According to PET-OMat-S (machine-learned potential), Ga₂In₅N₇ (space group R3m, #160) has a conventional cell volume (hexagonal axes, Z = 3) of 624.1 Å³. According to DFT-PBEsol, BiInAg₂Sn (space group P3m1, #156) has a conventional cell volume of 246.4 Å³ and a number of formula units Z of 2. At the MACE-MPA-0 (machine-learned potential) level, Ba₂SeS (space group P4/mmm, #123) shows a conventional cell volume of 141.9 Å³, a number of formula units Z of 1 and a volume per atom of 35.48 Å³. According to DFT-PBEsol, BeMo₃Hf₃As₂ (space group P-62m, #189) has a conventional cell volume (Z = 1) of 143.3 Å³.